Task: estimate the r²SCAN result for tetragonal ZnIrNi6 (P4/mmm).
Answer: interband part of Im ε(ω) at a photon energy of 3 eV 13 and interband part of Im ε(ω) at a photon energy of 5 eV 5.5

Task: estimate the r²SCAN result for tetragonal Fe3Mn (I4/mmm).
Answer: interband part of Im ε(ω) at a photon energy of 0.5 eV 109, interband part of Im ε(ω) at a photon energy of 0.75 eV 40, interband part of Im ε(ω) at a photon energy of 1 eV 19, interband part of Im ε(ω) at a photon energy of 1.25 eV 14, interband part of Im ε(ω) at a photon energy of 1.5 eV 13 and interband part of Im ε(ω) at a photon energy of 2 eV 13